Task: estimate the DFT-r2SCAN result for the (104) surface plane of WSi in P4/mmm.
Answer: surface energy γ 2.72 J m⁻²

Task: estimate the DFT-PBEsol result for the (101̄1) surface plane of Ir₃PtPb₄O₁₄ in R3̄m.
Answer: surface energy γ 1.05 J m⁻²